DFT results

At the PBEsol level, MgScNO (P4/mmm) shows a volume of the unit cell (4 atoms) of 41.94 Å³.
According to SevenNet-0 (machine-learned potential), InSc3O6 (Cm) has a unit-cell volume (Z = 2) of 253.6 Å³.
According to PBEsol, CaAlSiN3 (P21) has a unit-cell volume (Z = 2) of 140.2 Å³.
At the r2SCAN level, cobalt monosilicide (P-62m) shows a conventional cell volume of 73.62 Å³, a number of formula units Z of 3 and a volume per atom of 12.27 Å³.
At the PBEsol level, TiIr (Pnma) shows a unit cell volume of 118.7 Å³ and a number of formula units Z of 4.
At the r2SCAN level, Ag2InGaS4 (I-4) shows a unit cell volume (16 atoms) of 368.8 Å³.
According to r2SCAN, V4AlSiC2 (P-6m2) has a unit cell volume of 92.08 Å³ and a number of atoms in the cell of 8.
According to PET-OMAD-S (machine-learned potential), YSc3In3N7 (R3m) has a volume of the unit cell (hexagonal axes, 42 atoms) of 511.9 Å³.
At the PET-OMat-S+D3(BJ) (machine-learned potential) level, thortveitite-type magnesium pyroarsenate shows a unit-cell volume (Z = 2) of 264.4 Å³.
At the PBEsol level, MgZnO2 (C2/m) shows a cell volume V (16 atoms) of 152.7 Å³ and a volume per atom of 9.546 Å³.
At the r2SCAN level, KRu2Cl6 (P-31m) shows a unit-cell volume of 231.8 Å³ and a number of atoms in the cell of 9.
At the HISS level, AuAl (P213) shows a cell volume of 131.3 Å³ and a number of atoms in the cell of 8.